First-principles data

[DFT-r2SCAN] HfNb3C4 [Pm-3m]: reflectance (450 nm) = 35 %, reflectance (550 nm) = 36 %, reflectance (633 nm) = 43 %, reflectance (650 nm) = 45 %